Simulation summary

DFT (r2SCAN) predicts that Sr2CoPdN [P4/mmm] has a product of resistivity and electron mean free path along the least favourable axis of 166 ×10⁻¹⁶ Ω m².
DFT (r2SCAN) gives Au3LaGe [Cm] a product of resistivity and electron mean free path along the least favourable axis of 18.7 ×10⁻¹⁶ Ω m².